PBEsol gives the (001) surface of Ag4SnSe5 (I4/m) (5.5 Å film) a work function of 5.36 eV.
r2SCAN gives orthorhombic Ta₃NiB₃ (Cmcm, no. 63) (remark: metallic, and in good metals electrons carry most of the heat) a bulk over shear modulus of 1.40, a longitudinal sound speed of 6.49 km/s, a transverse sound speed of 3.92 km/s, a mean sound speed of 4.33 km/s, a Debye temperature of 579 K and a minimum lattice thermal conductivity of 1.6 W/(m K).
r2SCAN gives the 121Sb Mössbauer spectrum of Ni2MnSbO6 (P1) an isomer shift against InSb (Sb) of 7.03 mm/s, a quadrupole coupling (Sb) of 4.25 mm/s, a field gradient Vzz (Sb) of -9.68 ×10²¹ V/m² and a field gradient's asymmetry (Sb) of 0.11.
optB86b-vdW gives rhombohedral BiSbTeSe₂ (R3m, no. 160) an exfoliation energy of 24.6 meV/Å².
r2SCAN predicts that hexagonal Mg₄NiCu (P6₂22, no. 180) has a bulk modulus of 66 GPa.
HSE06 gives Pd3Cu2In2 (R-3m) a density of states within about 0.2 eV of the Fermi level of 0.286 states/eV per atom.
r²SCAN+rVV10 predicts that hexagonal Sc₂O₂S (0001) on top of orthorhombic ScAlN₂ (100) [wurtzite (11-20)] has a work of separation of 1.93 J/m², a shortest distance across of 1.80 Å and an interface dipole of -0.613 eV.
r2SCAN predicts that Zr2NiSb2 (P63/mmc) has an absorption of a small sphere in water (400 to 700 nm) of 15 μm²/μm³ and an absorption of a small sphere in water (700 to 1350 nm) of 5.8 μm²/μm³.
r²SCAN+rVV10 with HSE06 band edges gives Mo on As's site in InAsS4 (I-4) a unpaired electrons (charge +1) of 0.00, a unpaired electrons (charge 0) of 1 and a unpaired electrons (charge -1) of 2.
LMBJ predicts that Cd4SSeTe2 (P-42m) (+4.5% shear strain between [001] and [100]) has a computed smallest direct gap of 1.594 eV.
r²SCAN+U gives triclinic MnGa₃O₆ (P-1, no. 2) a largest atomic moment of 3.27 μB and a lead of parallel spins over the best other order of -17 meV per magnetic atom.
DD-r²SCANH predicts that orthorhombic potassium cuprate(III) (Cmcm, no. 63) has a computed band gap of 4.26 eV.
HSE06 gives triclinic C₁₄H₁₇NO₃ (P-1, no. 2) a computed band gap of 3.27 eV.
r2SCAN predicts that ZrTi6Sn6 (P6/mmm) has an electrons per atom (filled shells, Sn 5p) of 2.9 and a band centre from the Fermi level (filled shells, Sn 5p) of -2.66 eV.
r2SCAN gives tetragonal Pu₂TcIn (P4/mmm, no. 123) an interband ε2 (0.5 eV) of 99, an interband ε2 (0.75 eV) of 69, an interband ε2 (1 eV) of 57, an interband ε2 (1.25 eV) of 49, an interband ε2 (1.5 eV) of 40 and an interband ε2 (2 eV) of 24.
PBEsol gives triclinic AgPAsN (P1, no. 1) (remark: doubtful: the cells may differ in a second way, such as a distortion that only some of them made, so their differences needn't come from the stated change) a density of states within about 0.4 eV of the Fermi level of 0.169 states/eV per atom and an energy relative to the I212121 order of 34.67 meV/atom.